First-principles data

Au$_{4}$Ag (space group Immm, no. 71) was studied in r2SCAN meta-GGA, where its electronic density of states N(E$_{F}$) with SO coupling equals 0.26 per eV per atom. Within r2SCAN meta-GGA, TiMn$_{2}$Tl$_{2}$S$_{6}$ (space group C2/m, no. 12) is found to have an electronic density of states N(E$_{F}$) with SO coupling of 0.43 per eV per atom.